At the PBE+D3(BJ) level, WSTe (space group P-3m1) shows a unit cell volume of 123.4 Å³ and a number of formula units Z of 2.
According to PBE+D3(BJ), Sb2S3 (space group Pnma) has a unit-cell volume of 468.2 Å³ and a number of formula units Z of 4.
At the r2SCAN level, La4O4TeSe (space group P4/mmm) shows a unit cell volume of 215.8 Å³ and a number of atoms in the cell of 10.
At the RPBE level, dimorphite (As4S3) (remark: it relaxed far from the starting structure) shows a cell volume (Z = 4) of 1442 Å³ and a volume per atom of 51.49 Å³.